Calculated properties

crystal	space group	theory	conduction-band deformation potential [eV]
K2HgSnSe4	I-42m	strained cells' levels (r2SCAN, without spin-orbit coupling)	1.6